Simulation summary

BaCdO2 [R-3m] by mBJ (remark: doubtful) -> harmonic average of the effective mass of holes over crystal directions 1.047 m_e
VS2F [Cmcm] by r²SCAN+rVV10 -> volume per atom 18 Å3/atom
lithium hexafluoroarsenate (LiAsF6) [R-3] by DFT (r2SCAN) -> volume per atom 12 Å3/atom
GdIrBN [P4/nmm] by DFT (r2SCAN) -> avg. Bader vol. (Gd) 15.3 Å³, avg. Bader vol. (Ir) 17.3 Å³, avg. Bader vol. (B) 4.9 Å³, avg. Bader vol. (N) 15.1 Å³
CaLaTi2O6 [Pmn21], (100) surface, ending in CaLaO2 over 2 O by DFT (r2SCAN) -> work function Φ 1.9 eV
La2Ir3ZnAl4 [P-4m2] by DFT (r2SCAN) -> electric field gradient (EFG) V_zz at lanthanum nuclei 6.05 ×10²¹ V/m², asymmetry parameter η of the La EFG tensor 0.58, magnitude of the La quadrupole coupling constant 30.1 MHz, position of the highest-frequency peak in the lanthanum NQR spectrum 6.23 MHz, electric field gradient (EFG) V_zz at zinc nuclei 0.78 ×10²¹ V/m², asymmetry parameter η of the Zn EFG tensor 0.00
TiTa2C3 [Immm] by DFT (r2SCAN) -> d_NN(Ta–C) 2.20 angstrom, d_NN(Ti–C) 2.20 angstrom
CaSn4Se5 [Immm] by HSE06+SOC -> Seebeck coefficient along c at zero doping and T = 300 K 47 μV/K, Seebeck coefficient along c at zero doping and T = 900 K -22 μV/K